Task: estimate the DFT-r2SCAN result for Sr₂PdCu₃Sn₄ (space group P4̄m2, no. 115).
Answer: field gradient Vzz (Sr) 1.09 ×10²¹ V/m², field gradient's asymmetry (Sr) 0.62, quadrupole coupling size (Sr) 8.06 MHz, highest NQR line (Sr) 1.30 MHz, field gradient Vzz (Pd) 1.98 ×10²¹ V/m² and field gradient's asymmetry (Pd) 0.00

Q: What does DFT-r2SCAN give for BiScWO₆ (space group P3̄1c, no. 163)?
A: The bulk over shear modulus is 2.13, the longitudinal sound speed is 5.59 km/s, the transverse sound speed is 3.00 km/s, the mean sound speed is 3.35 km/s, the Debye temperature is 421 K and the minimum lattice thermal conductivity is 1.1 W/(m K).

Q: What does DFT-r2SCAN give for CuSc₂B₄O₁₀ (space group P2₁/c, no. 14)?
A: The elastic constant (C44) is 139 GPa, the elastic constant (C55) is 116 GPa, the elastic constant (C66) is 94.9 GPa, the elastic constant (C15) is 14.1 GPa, the elastic constant (C25) is 3.6 GPa and the elastic constant (C35) is 8.6 GPa.

Task: estimate the r²SCAN+rVV10 result for MnAsS₄ (space group C2/m, no. 12).
Answer: rms displacement at 298 K (S, a) 0.098 Å, rms displacement at 298 K (S, b) 0.083 Å and rms displacement at 298 K (S, c) 0.088 Å

Q: What does r²SCAN+rVV10 with HSE06 band edges give for P4/mbm Nb3B2(100) on Pm-3m CsBr(110) (remark: this method failed a lab check: a barrier's change between two metals on one substrate)?
A: The electron barrier is 1.30 eV and the hole barrier is 4.26 eV.

Q: What does r²SCAN+rVV10 give for the (130) surface of ScPtAl (space group Cmcm, no. 63)?
A: The surface energy is 1.67 J/m².

Task: estimate the r²SCAN+U result for BaCo₄InO₇ (space group P1, no. 1).
Answer: volume 13.1 Å³ per atom

Task: estimate the HSE06 with spin–orbit coupling result for CaWON₂ (space group P1, no. 1).
Answer: undoped Seebeck coefficient (best conducting, 900 K) -268 μV/K, undoped Seebeck coefficient (second, 900 K) -664 μV/K and undoped Seebeck coefficient (third, 900 K) 890 μV/K

Task: estimate the rev-vdW-DF2 result for TiSi (space group P4/mmm) (on the lattice of TiAl).
Answer: lowest optical phonon at the zone centre (negative if imaginary) 140.0 cm⁻¹

Task: estimate the DFT-HSE06 result for ZrW2O8 (space group P213).
Answer: energy of formation -2.52 eV per atom

Q: What does DFT-PBEsol give for a neutral missing Cd atom (VCd) in CdIn₂GeN₄ (space group I4̄2m, no. 121) (32-atom cell, from the pure elements)?
A: The defect formation energy is 3.61 eV.

Task: estimate the DFT-PBEsol result for SrCaMo₂O₈ (space group I4̄, no. 82) (remark: doubtful).
Answer: hole mass (harmonic mean over directions) 2.260 m_e

Task: estimate the DFT-PBEsol result for Ag₂AuCu₅ (space group Amm2, no. 38).
Answer: volume 13.4 Å³ per atom

Q: What does DFT-r2SCAN give for Y₂ZrPd₉ (space group P4/mmm, no. 123)?
A: The unscreened plasma energy of free electrons is 4.11 eV, the lowest plasmon is 9.37 eV, the sunlight absorbed by an opaque piece is 49 %, the daylight through a 10 nm film is 12 %, the width of hyperbolic range is 0.00 eV and the mean interband ε2 from 800 to 2500 nm is 5.3.

Task: estimate the vdW-DF3-opt2 result for TiIrRhAl (space group I4̄m2, no. 119).
Answer: volume 14.2 Å³ per atom

Task: estimate the r²SCAN+rVV10 result for a-Ga₈Ge₁₄Te₇₈ (remark: a learned potential made the glass; this method failed its lab check; its conductivities tend to be low).
Answer: Allen-Feldman thermal conductivity at 300 K 0.128 W/(m K) and thermal diffusivity at 300 K 0.112 mm²/s